{"compound": "calcium zinc nitride Ca2ZnN2", "space_group": "I4/mmm", "system": "+0.8% biaxial strain in the (001) plane", "method": "DFT (PBEsol)", "mean electron mass [m_e]": 1.26}